According to r2SCAN, TiRh in Cmmm has a unscreened plasma energy of free electrons of 4.80 eV, a least unscreened plasma energy over polarisations of 4.55 eV, a lowest plasmon of 11.19 eV, a sunlight absorbed by an opaque piece of 42 %, a daylight through a 10 nm film of 23 % and a width of hyperbolic range of 0.00 eV.
According to r2SCAN+rVV10, rhombohedral ordered Mg₀.₅Cd₀.₅Po in R3m has an electrons per atom (filled shells, Cd 4d) of 10, a band centre from the valence band top (filled shells, Cd 4d) of -8.30 eV, an electrons per atom (filled shells, Po 6p) of 5.1 and a band centre from the valence band top (filled shells, Po 6p) of -1.78 eV.
According to r2SCAN, Na3MnTi2Se6 in P-1 has a nearest neighbours (Ti–Se) of 2.55 Å, a nearest neighbours (Mn–Se) of 2.66 Å and a nearest neighbours (Na–Se) of 2.92 Å.
According to r2SCAN, Zr3Ni2Si4 in C2/m has an elastic constant (C11) of 256 GPa, an elastic constant (C12) of 122 GPa, an elastic constant (C13) of 103 GPa, an elastic constant (C22) of 302 GPa, an elastic constant (C23) of 108 GPa and an elastic constant (C33) of 279 GPa.
According to r2SCAN, Sc3Pt3CuGe2 in P-62m has a states at Fermi level with spin-orbit coupling of 0.46 per eV per atom.
According to r2SCAN, tetragonal Nb-Co-Zn compound NbCo₂Zn in P4/mmm has a mean Bader charge (Nb) of 1.00 e, a mean Bader charge (Co) of -0.52 e and a mean Bader charge (Zn) of 0.05 e.
At the r2SCAN level, SmNi2P2 in I4/mmm shows a permittivity at 633 nm (ε1) of 1.8 and a permittivity at 633 nm (ε2) of 15.
At the r2SCAN level, orthorhombic La-Au-Sn compound LaAu₃Sn in Cmcm shows a mean Bader charge (La) of 1.71 e, a mean Bader charge (Au) of -0.80 e and a mean Bader charge (Sn) of 0.70 e.